Compound & Space group & Case & Theory & Result & lab value \\
\hline
orthorhombic Ba$_{2}$Mg$_{5}$Ag$_{4}$ & Fmmm & - & DFT-r2SCAN & convex hull distance ΔE$_{hull}$ 50 meV/atom; E$_{coh}$ 2.35 eV per atom; Fermi-level density of states 0.43 per eV per atom; bare Sommerfeld coefficient 11.1 mJ/(mol K²); ρ$_{calc}$ 4.69 g/cm^3 & - \\
Sc2Mn2Fe3CoC2 & Fmmm & - & PBEsol+DMFT & Sommerfeld coefficient γ 87.29 mJ/(mol K²) & - \\
Co4Si3 & R-3 & - & PET-OMat, harmonic, at constant volume, on a structure that the potential relaxed and DFT didn't & constant-volume heat capacity C$_{V}$ at 298 K (MLIP, harmonic approximation) 151.9 J/(mol K) & - \\
MgZn5Ga6 & P2/m & - & DFT-r2SCAN & convex hull distance ΔE$_{hull}$ 109 meV/atom; E$_{coh}$ 2.11 eV per atom; Fermi-level density of states 0.32 per eV per atom; bare Sommerfeld coefficient 9.1 mJ/(mol K²); ρ$_{calc}$ 6.56 g/cm^3 & - \\
hexagonal Ni$_{2}$ZrSb & P6$_{3}$/mmc & - & DFT-r2SCAN & lattice vibrational entropy at 50 K 12.0 J/(mol K); lattice vibrational entropy at 100 K 45.2 J/(mol K); lattice vibrational entropy at 200 K 100.4 J/(mol K); lattice vibrational entropy at 298 K 137.2 J/(mol K); lattice vibrational entropy at 600 K 205.2 J/(mol K); lattice vibrational entropy at 1000 K 255.6 J/(mol K) & - \\
TaCoRhPd & Pmmm & - & DFT-r2SCAN & convex hull distance ΔE$_{hull}$ 50 meV/atom; E$_{coh}$ 5.92 eV per atom; Fermi-level density of states 0.36 per eV per atom; bare Sommerfeld coefficient 3.36 mJ/(mol K²); ρ$_{calc}$ 13.31 g/cm^3; ΔH$_{f}$ (incl. SOC) -0.367 eV per atom & - \\
trigonal GaHfSbO$_{6}$ & P321 & - & PET-MAD, harmonic, at constant volume, on a structure that the potential relaxed and DFT didn't & constant-volume heat capacity C$_{V}$ at 298 K (MLIP, harmonic approximation) 166.5 J/(mol K) & - \\
rhombohedral NbInO$_{2}$ & R$\bar{3}$m & - & PBEsol+DMFT & Sommerfeld coefficient γ 4.072 mJ/(mol K²) & - \\
tetragonal YSc$_{2}$MgO & P4/mmm & - & DFT-r2SCAN & convex hull distance ΔE$_{hull}$ 35 meV/atom; E$_{coh}$ 4.64 eV per atom; Fermi-level density of states 0.55 per eV per atom; bare Sommerfeld coefficient 6.55 mJ/(mol K²); ρ$_{calc}$ 3.73 g/cm^3 & - \\
orthorhombic La$_{5}$Co$_{2}$Zn$_{2}$ & Cmce & - & DFT-r2SCAN & convex hull distance ΔE$_{hull}$ 128 meV/atom; E$_{coh}$ 3.62 eV per atom; Fermi-level density of states 0.69 per eV per atom; bare Sommerfeld coefficient 14.58 mJ/(mol K²); ρ$_{calc}$ 6.69 g/cm^3 & - \\
hexagonal Ti$_{2}$TeSe & P$\bar{6}$m2 & keeping the Zr$_{2}$TeSe lattice & PBEsol+DMFT & Sommerfeld coefficient γ 8.744 mJ/(mol K²) & - \\
CuAgAu2 & Pmm2 & - & DFT-r2SCAN & convex hull distance ΔE$_{hull}$ 58 meV/atom; E$_{coh}$ 3.41 eV per atom; Fermi-level density of states 0.26 per eV per atom; bare Sommerfeld coefficient 2.44 mJ/(mol K²); ρ$_{calc}$ 14.58 g/cm^3; ΔH$_{f}$ (incl. SOC) -0.017 eV per atom & - \\
β-AgVO$_{3}$ & Cm & - & a learned potential, harmonic, on a structure that the potential relaxed and DFT didn't & upper-to-lower edge frequency ratio of the lowest phonon band gap (machine-learning potential, 1 if no gap) 1; E$_{ZP}$ (ML potential) 64.2 meV/atom; vibrational entropy at 298 K by a learned potential 120.5 J/(mol K) & - \\
monoclinic Sr$_{2}$In$_{3}$Bi$_{2}$ & C2/m & - & r2SCAN+rVV10 & convex hull distance ΔE$_{hull}$ 114 meV/atom; E$_{coh}$ 2.93 eV per atom; Fermi-level density of states 0.41 per eV per atom; bare Sommerfeld coefficient 6.86 mJ/(mol K²); ρ$_{calc}$ 7.02 g/cm^3; ΔH$_{f}$ (incl. SOC) -0.512 eV per atom & - \\
hexagonal YN & P6$_{3}$/mmc & - & DFT-PBEsol & lowest ω$_{opt}$(Γ) (< 0 if imaginary) 119.5 1/cm; mean linear thermal expansivity at 300 K 6.184 ppm/°C; CTE perpendicular to c at 300 K 4.626 ppm/°C; linear thermal expansivity along c at 300 K 9.298 ppm/°C; Grüneisen parameter at 300 K 1.270; C$_{p}$ at 300 K 41.02 J/(mol K) & YN (Fm-3m): heat capacity 39.3 J/(mol K) (298 K) \\
tetragonal La$_{2}$MnRh$_{3}$Ge$_{4}$ & P$\bar{4}$m2 & - & DFT-r2SCAN & convex hull distance ΔE$_{hull}$ 4 meV/atom; E$_{coh}$ 5.18 eV per atom; Fermi-level density of states 0.49 per eV per atom; bare Sommerfeld coefficient 11.7 mJ/(mol K²); ρ$_{calc}$ 8.23 g/cm^3 & - \\